According to r2SCAN with spin–orbit coupling, ScMn₂GeC (Cmcm) has a magnetocrystalline anisotropy coefficient of 0.97 MJ/m³ and a magnetic anisotropy energy (MAE) of 0.21 meV per magnetic atom.
According to PBEsol+DMFT, a (001) film of CaMgS2 (about 8 Å thick (on the ordered crystal's own axes), with Mn for the outermost Mg) has a maximum dynamically screened moment of a d shell in the paramagnetic state of 4.773 μB and a largest instantaneous d-electron local moment of 4.796 μB.
At the r2SCAN+rVV10 level, C₂₈H₁₆Cu₂FeN₁₂ (P-1) shows an average Bader volume of Fe of 7.6 Å³, an average Bader volume of Cu of 13.1 Å³, an average Bader volume of C of 10.6 Å³, an average Bader volume of N of 17.4 Å³ and an average Bader volume of H of 6.1 Å³.
At the r²SCAN level, Hf8Al (I4/mmm) shows a D(E_F) with spin-orbit interaction of 0.85 per eV per atom and a cohesive energy per atom with spin-orbit coupling (SOC) of 5.82 eV/atom.
According to r²SCAN, CaScInGa (P4mm) has an interband contribution to ε_2 at 3 eV of 12 and an interband contribution to ε_2 at 5 eV of 6.4.
According to r²SCAN, graţianite (Bi₂MnS₄) has a nearest-neighbour Mn–S distance of 2.48 angstrom and a nearest-neighbour Bi–S distance of 2.62 angstrom.
At the PBE0 level, α-calcium difluoride shows a net spin moment of 0.0 Bohr magnetons per atom.
At the r2SCAN+rVV10 level, amorphous Si₃₂Mg₅.₂O₅₀.₃N₁₂.₆ (remark: a learned potential made the glass; this method failed its lab check; its conductivities tend to be low) shows an Allen-Feldman thermal conductivity at 600 K of 1.26 W m-1 K-1.
At the r²SCAN level, Ac4Ag4O4SeS3 (I4mm) shows an electron effective mass m* of 0.27 mₑ.
At the HSE06 level, ScRh3B2 (P6/mmm) (+3% shear strain between [0001] and [1-100]) shows a minimum optical phonon frequency ω_min at the Γ point (imaginary modes negative) of -28.24 1/cm.
At the r²SCAN level, Zr₁₆BiAs₁₅ (Im-3m) shows a ρ of 6.99 g/cm3, a formation energy with respect to competing phases of 87 meV atom⁻¹, a cohesive energy E_c of 5.46 eV/atom and a density of states at the Fermi level of 0.50 per eV per atom.
At the r2SCAN with HSE06 band edges level, a F atom occupying an O lattice site (F_O) in TlAlSiO₄ (Pnma) (crystallographic site 4c, frac. coords. [0.01, 0.25, 0.56]) (remark: further charges may be stable) shows a transition level (1+/1-) above E_v of 4.75 eV and a transition level (1+/1-) below E_c of 0.07 eV.
At the r2SCANh level, Lu₅Ge₃ (P6₃/mcm) shows a V/N of 23 Å³/atom.
According to HSE06 with spin-orbit coupling where it matters, at 300 K, HgGa₄Sb₄Te (R3m) has an electron density-of-states effective mass (HSE06) of 0.03 mₑ.
At the r²SCAN level, the Na 1s core level of CsNaSnO3 (Cmcm) (reference: sodium, in space group 229) shows a binding energy E_B (E_VBM = 0) of 1070.44 eV, a XPS binding energy shift of -1.36 eV, an initial-state component of the XPS chemical shift of -3.69 eV and a final-state contribution to the core-level shift of 2.33 eV.
According to r2SCAN+rVV10 shifted to the HSE06 gap, BiSbSeBr (R-3m) has a calculated offset of the absorption onset above the band gap of 0.12 eV, an E_onset (direct absorption, α = 10/μm) of 1.70 eV, a direct optical absorption coefficient α at λ = 589 nm of 11 per μm and a maximum theoretical PV efficiency for a 0.5-micrometer-thick absorber (direct absorption only) of 12.5 %.
At the r2SCAN+U level, V₃O₅ (trivanadium pentoxide) (C2/c) shows a ρ of 3.99 g/cm3 and a formation energy with respect to competing phases of 106 meV atom⁻¹. Experimentally, V3O5 (P2/c) has a density of 4.73 g/cm³.
At the r²SCAN level, Ca2MgAu2 (P4/mbm) shows a density of states at the Fermi energy of 0.52 per eV per atom.
According to r2SCAN+U and HSE06, Sr₆NiRu₂O₁₂ (C2/m) has an optical dielectric constant of 4.97, an ionic permittivity of 12.7, a refractive index n of 2.23, a birefringence Δn of 0.172, a reflectance R (hν < E_g) of 0.145 and an electronic polarizability of 39.1 Å³ per formula unit.
At the GW (G₀W₀@r2SCAN) level, Mg₂CdZnO₄ (P-4m2) (at 2 gigapascals) shows a calculated E_g of 3.3 eV.
According to r2SCAN+DMFT at 600 K with a fixed double counting, ReCo2 (Fd-3m) (double counting: fixed, bands: r2scan, kelvin: 600) has a magnetic-ion contribution to the states at the poorer edge of the DMFT gap (0 if there is no gap or a wide band sets it) of 0.00 %.
According to r2SCAN+rVV10, EuMn₂O₈ (P-3m1) has a L* of 59, an a* of -3, a yellowness (b*) of -6 and a CIELAB chroma C* of 7.
According to r²SCAN, NbFeNiRu (Pmmm) has a ΔH_f of -0.2 eV/atom.
At the PBEsol level, Hf₂In₂N (R-3m) shows a density of states within about 0.2 eV of the Fermi energy of 0.376 states/eV per atom.
At the optPBE-vdW level, a Pd₂Ga₂Al(0001) slab (P-3m1) (film 10.3 angstroms in thickness) shows a work function of 4.5 eV.
At the r²SCAN level, Fe₄Ni₁₅Ir (P4/mmm) shows a resistivity–mean free path product along the worst axis of 13.6 ×10⁻¹⁶ Ω m² and a charge-current spin polarization P_j of 70 %.
According to r²SCAN, Ag₂AuCu₅ (Cmmm) has a cell parameter a of 7.416 angstrom, a b-axis lattice constant of 7.717 angstrom, a unit cell dimension c of 3.850 angstrom, a ρ of 11.01 g/cm3 and an average nearest-neighbor distance of 2.636 angstrom.
At the r2SCAN+rVV10 level, C₅H₁₂N₂O₃ (P2/c) shows a mean net atomic charge of C from Bader analysis of 0.79 e, a mean net atomic charge of H from Bader analysis of 0.19 e, a mean net atomic charge of O from Bader analysis of -1.19 e and a mean net atomic charge of N from Bader analysis of -1.34 e.
According to r²SCAN, Ti₂Pd₂Cu₂GaAl (P-4m2) has an interband contribution to ε_2 at 3 eV of 14 and an interband contribution to ε_2 at 5 eV of 12.
At the r²SCAN level, NbVMo (Imma) shows a V_zz(Nb) of -0.35 ×10²¹ V/m², a niobium electric field gradient (EFG) asymmetry parameter of 0.82, an absolute value of the nuclear quadrupole coupling constant of niobium of 2.73 MHz, a highest-frequency Nb NQR line of 0.430 MHz, a V_zz(V) of 0.73 ×10²¹ V/m² and a vanadium electric field gradient (EFG) asymmetry parameter of 0.67.
At the r²SCAN level, Nd₃AgSiS₇ (P6₃) (for T = 300 K) shows a frequency at which the normalised accumulated lattice thermal conductivity reaches 50% of 44 1/cm and a frequency at which the normalised accumulated lattice thermal conductivity reaches 90% of 97 1/cm.
According to r2SCAN+rVV10 shifted to the HSE06 gap, CsCeTe4 (P4/nbm) has a n(0) of 2.77, an optical dielectric constant of 7.68, a refractive index at 589 nm of 3.06, a birefringence Δn at long wavelengths of 0.677, a Δn at 589 nm of 0.804 and an E_onset (direct absorption, α = 1/μm) of 1.76 eV.